Computed values

Calculations on mobile holes (h⁺) in alpha-zinc orthosilicate with HSE06 + SOC yield a Seebeck coefficient at 300 K (doping 1e+18 per cm³) of 651 μV/K, a Seebeck coefficient at 300 K (doping 1e+19 per cm³) of 454 μV/K, a Seebeck coefficient at 300 K (doping 1e+20 per cm³) of 262 μV/K and a Seebeck coefficient at 300 K (doping 1e+21 per cm³) of 113 μV/K.

With HSE06 + SOC, we obtain for mobile holes (h⁺) in CuOSeY (space group P4/nmm) a Seebeck coefficient at 300 K (doping 1e+18 per cm³) of 509 μV/K, a Seebeck coefficient at 300 K (doping 1e+19 per cm³) of 319 μV/K, a Seebeck coefficient at 300 K (doping 1e+20 per cm³) of 167 μV/K and a Seebeck coefficient at 300 K (doping 1e+21 per cm³) of 61 μV/K.

Calculations on electrons in Cu2HgSnSe2S2 (space group C2) with HSE06 + SOC yield a Seebeck coefficient at 300 K (doping 1e+18 per cm³) of -178 μV/K and a Seebeck coefficient at 300 K (doping 1e+19 per cm³) of -64 μV/K.

Calculations on electron transport in zinc indium sulfide Zn₃In₂S₆ (space group P3m1) with r2SCAN + SOC (remark: The undoped crystal's own electrons and holes change the coefficient by 10 μV/K or more up to 10¹⁸ per cm³ at 600 K and up to 10¹⁹ at 900 K, and the second set's often at heavier doping and lower temperature too. Those values hang on the gap, and on giving electrons and holes the same relaxation time. r2SCAN usually makes a gap too narrow. HSE06 gives these bands a gap of 0.74 eV) yield a Seebeck coefficient at 300 K (doping 1e+18 per cm³) of -278 μV/K, a Seebeck coefficient at 300 K (doping 1e+19 per cm³) of -115 μV/K and a Seebeck coefficient at 300 K (doping 1e+20 per cm³) of -31 μV/K.

Calculations on electron transport in BCu₂InSe₄ (space group I-4) with r2SCAN + SOC yield a Seebeck coefficient at 300 K (doping 1e+18 per cm³) of -226 μV/K, a Seebeck coefficient at 300 K (doping 1e+19 per cm³) of -79 μV/K and a Seebeck coefficient at 300 K (doping 1e+20 per cm³) of -29 μV/K.

Calculations on electrons in Ba2SrO3 (space group Immm) with r2SCAN + SOC yield a Seebeck coefficient at 300 K (doping 1e+18 per cm³) of -462 μV/K, a Seebeck coefficient at 300 K (doping 1e+19 per cm³) of -274 μV/K, a Seebeck coefficient at 300 K (doping 1e+20 per cm³) of -131 μV/K and a Seebeck coefficient at 300 K (doping 1e+21 per cm³) of -35 μV/K.

Calculations on mobile holes (h⁺) in GeS₆Si₂ (space group C2/c) with r2SCAN + SOC yield a Seebeck coefficient at 300 K (doping 1e+18 per cm³) of 537 μV/K, a Seebeck coefficient at 300 K (doping 1e+19 per cm³) of 340 μV/K, a Seebeck coefficient at 300 K (doping 1e+20 per cm³) of 161 μV/K and a Seebeck coefficient at 300 K (doping 1e+21 per cm³) of 49 μV/K.

Calculations on mobile holes (h⁺) in barium palladium arsenide BaPdAs₂ (space group Cmcm) with r2SCAN + SOC (remark: The undoped crystal's own electrons and holes change the coefficient by 10 μV/K or more up to 10²¹ per cm³ at 300 K, up to 10²¹ at 600 K and up to 10²¹ at 900 K, and the second set's often at heavier doping and lower temperature too. Those values, of which some even have their sign reversed, hang on the overlap, and on giving electrons and holes the same relaxation time. r2SCAN can close a real gap) yield a Seebeck coefficient at 300 K (doping 1e+21 per cm³) of 2 μV/K.